Computed values

formula; space group; system; functional; remark; energy of formation [eV/atom]
hexagonal cesium magnesium chloride; -; -; r2SCAN; -; -2.28
Tl2HgTiSe4; Fddd; -; r²SCAN+rVV10; -; -0.68
NaCa2P; R-3m; -; HSE06; -; -0.69
tetragonal Re2Al; I4/mmm, tetragonal; -; r²SCAN+rVV10; -; -0.29
hexagonal TiPdGe; P-62m, hexagonal; -; PBEsol; -; -0.76
tetragonal Na2CdS2; P-4m2, tetragonal; -; r2SCAN; -; -1.05
cubic Ca3PbN; Pm-3m, cubic; -; r2SCAN; -; -0.93
antiperovskite Ni3CdC; Pm-3m, cubic; -; MACE-MPA-0 (machine-learned potential); -; 0.03
Tl2PtS2; Cmc21; -; r²SCAN+rVV10; -; -0.43
triclinic KVMoO6; P-1, triclinic; -; r2SCAN; -; -2.33
Y2Ag2MgSn; P3m1; 1 + 1 superlattice; vdW-DF-cx; doubtful: it includes the strain energy of another functional's geometry; -0.39
tetragonal WSiC2; P-4m2, tetragonal; -; PBEsol; -; 0.45